Simulation summary

Y₄CuAt₅ in C2/m, #12 by r2SCAN+rVV10 → E_hull 0.0 meV/atom, N(EF) 0.32 per eV per atom, γ_band 7.6 mJ/(mol K²), calculated density 6.95 g/cm^3, ΔEf with SOC -0.865 eV atom⁻¹
CsK₂P₂ in C2/m, #12 by r2SCAN+rVV10 → E_hull 33 meV/atom, cohesion energy 2.42 eV atom⁻¹, N(EF) 0.51 per eV per atom, γ_band 6.05 mJ/(mol K²), calculated density 2.95 g/cm^3
Ni₁₃Ga₉ in C2/m, #12 by r2SCAN → E_hull 0.0 meV/atom, cohesion energy 4.29 eV atom⁻¹, N(EF) 0.45 per eV per atom, γ_band 23.5 mJ/(mol K²), calculated density 8.78 g/cm^3
YCuAs₂ in I4/mmm, #139 by r2SCAN → E_hull 17 meV/atom, cohesion energy 4.36 eV atom⁻¹, N(EF) 0.19 per eV per atom, γ_band 1.76 mJ/(mol K²), calculated density 6.69 g/cm^3
Ta₂Pd₉Al in P4/mmm, #123 by r2SCAN → E_hull 49 meV/atom, cohesion energy 5.20 eV atom⁻¹, N(EF) 0.63 per eV per atom, γ_band 17.8 mJ/(mol K²), calculated density 12.42 g/cm^3, ΔEf with SOC -0.507 eV atom⁻¹
ScTiIrCu in F4̄3m, #216 by r2SCAN → E_hull 67 meV/atom, cohesion energy 5.54 eV atom⁻¹, N(EF) 0.89 per eV per atom, γ_band 8.44 mJ/(mol K²), calculated density 9.26 g/cm^3, ΔEf with SOC -0.609 eV atom⁻¹
SrPtAuBi₂ in P2₁/m, #11 by r2SCAN+rVV10 → E_hull 47 meV/atom, cohesion energy 3.96 eV atom⁻¹, N(EF) 0.32 per eV per atom, γ_band 3.80 mJ/(mol K²), calculated density 11.37 g/cm^3, ΔEf with SOC -0.509 eV atom⁻¹
NbNi6Cu5 in P2/m by r2SCAN → E_hull 81 meV/atom, cohesion energy 4.50 eV atom⁻¹, N(EF) 0.47 per eV per atom, γ_band 13.3 mJ/(mol K²), calculated density 9.25 g/cm^3